Simulation summary

TaNiPt4 in Cmmm by r²SCAN => optical reflectivity R at 450 nm 59 %, optical reflectivity R at 550 nm 58 %, optical reflectivity R at 633 nm 66 %, optical reflectivity R at 650 nm 66 %
Zr2Ni6Cu in C2/m by r²SCAN => optical reflectivity R at 450 nm 55 %, optical reflectivity R at 550 nm 57 %, optical reflectivity R at 633 nm 63 %, optical reflectivity R at 650 nm 64 %
ErNiBC in P4/nmm by r²SCAN => optical reflectivity R at 450 nm 48 %, optical reflectivity R at 550 nm 48 %, optical reflectivity R at 633 nm 50 %, optical reflectivity R at 650 nm 50 %
Pd3Cu2Zn4 in C2/m by r²SCAN => optical reflectivity R at 450 nm 51 %, optical reflectivity R at 550 nm 64 %, optical reflectivity R at 633 nm 74 %, optical reflectivity R at 650 nm 76 %
ZnBi in P63/mmc by r2SCAN+rVV10 => optical reflectivity R at 450 nm 78 %, optical reflectivity R at 550 nm 69 %, optical reflectivity R at 633 nm 68 %, optical reflectivity R at 650 nm 69 %
CaYAl4 in F-43m by r²SCAN => optical reflectivity R at 450 nm 59 %, optical reflectivity R at 550 nm 61 %, optical reflectivity R at 633 nm 56 %, optical reflectivity R at 650 nm 55 %
CaSn2P2 in R-3m by r2SCAN+rVV10 => optical reflectivity R at 450 nm 50 %, optical reflectivity R at 550 nm 43 %, optical reflectivity R at 633 nm 43 %, optical reflectivity R at 650 nm 43 %
NbFe2Pt in P4/mmm by r²SCAN => optical reflectivity R at 450 nm 61 %, optical reflectivity R at 550 nm 62 %, optical reflectivity R at 633 nm 61 %, optical reflectivity R at 650 nm 61 %
Y2Ga2GeSi in Amm2 by r²SCAN => optical reflectivity R at 450 nm 57 %, optical reflectivity R at 550 nm 56 %, optical reflectivity R at 633 nm 59 %, optical reflectivity R at 650 nm 59 %
BaSr2Pd2 in P4/mbm by r²SCAN => optical reflectivity R at 450 nm 42 %, optical reflectivity R at 550 nm 50 %, optical reflectivity R at 633 nm 48 %, optical reflectivity R at 650 nm 48 %
Sc3Ag4Ge2 in P-62m by r²SCAN => optical reflectivity R at 450 nm 51 %, optical reflectivity R at 550 nm 54 %, optical reflectivity R at 633 nm 49 %, optical reflectivity R at 650 nm 49 %
GaZr3N2 in P6_3/mmc by r²SCAN => optical reflectivity R at 450 nm 60 %, optical reflectivity R at 550 nm 64 %, optical reflectivity R at 633 nm 59 %, optical reflectivity R at 650 nm 59 %
Ti2AgAl in P4/mmm by r²SCAN => optical reflectivity R at 450 nm 55 %, optical reflectivity R at 550 nm 52 %, optical reflectivity R at 633 nm 53 %, optical reflectivity R at 650 nm 53 %
BaMgIn2Ga in I-4m2 by r²SCAN => optical reflectivity R at 450 nm 58 %, optical reflectivity R at 550 nm 59 %, optical reflectivity R at 633 nm 61 %, optical reflectivity R at 650 nm 60 %
Ca2LaInO in P4/mmm by r²SCAN => optical reflectivity R at 450 nm 44 %, optical reflectivity R at 550 nm 44 %, optical reflectivity R at 633 nm 45 %, optical reflectivity R at 650 nm 45 %
Th6AsP2S3 in C2/m by r²SCAN => optical reflectivity R at 450 nm 14 %, optical reflectivity R at 550 nm 47 %, optical reflectivity R at 633 nm 65 %, optical reflectivity R at 650 nm 66 %
Ti3Mo in Fm-3m by r²SCAN => optical reflectivity R at 450 nm 48 %, optical reflectivity R at 550 nm 52 %, optical reflectivity R at 633 nm 53 %, optical reflectivity R at 650 nm 54 %
YRh2Ga in Fm-3m by r²SCAN => optical reflectivity R at 450 nm 48 %, optical reflectivity R at 550 nm 40 %, optical reflectivity R at 633 nm 52 %, optical reflectivity R at 650 nm 57 %
MgNiAl4 in Pmma by r²SCAN => optical reflectivity R at 450 nm 70 %, optical reflectivity R at 550 nm 68 %, optical reflectivity R at 633 nm 66 %, optical reflectivity R at 650 nm 66 %
Ca3Ag8Zn3 in Immm by r²SCAN => optical reflectivity R at 450 nm 75 %, optical reflectivity R at 550 nm 79 %, optical reflectivity R at 633 nm 81 %, optical reflectivity R at 650 nm 82 %
Co2MnAl in P4/mmm by r²SCAN => optical reflectivity R at 450 nm 51 %, optical reflectivity R at 550 nm 47 %, optical reflectivity R at 633 nm 47 %, optical reflectivity R at 650 nm 46 %
La4AsTe2S in P2/m by r2SCAN+rVV10 => optical reflectivity R at 450 nm 24 %, optical reflectivity R at 550 nm 20 %, optical reflectivity R at 633 nm 12 %, optical reflectivity R at 650 nm 11 %
Y3Ni2Ga7 in Cmmm by r²SCAN => optical reflectivity R at 450 nm 46 %, optical reflectivity R at 550 nm 54 %, optical reflectivity R at 633 nm 61 %, optical reflectivity R at 650 nm 63 %
EuCu4As2 in R-3m by r²SCAN => optical reflectivity R at 450 nm 43 %, optical reflectivity R at 550 nm 46 %, optical reflectivity R at 633 nm 45 %, optical reflectivity R at 650 nm 45 %